DFT results

| Crystal | Space group | Functional | Atomic volume [Å3/atom] |
|---|---|---|---|
| Bi3AlO6 | Cmc21 | DFT (r2SCAN) | 15.0 |